Calculated properties

At the r2SCAN meta-GGA level, Au (space group P6/mmm) shows a density of states N(E) averaged over approximately EF ± 0.4 eV of 0.261 states/eV per atom.
At the LAK level, P substituting for C (next to 6 W) in Hf2W2C3Si (space group P63/mmc) (16.7% P) shows a density of states N(E) averaged over approximately EF ± 0.4 eV of 0.361 states/eV per atom.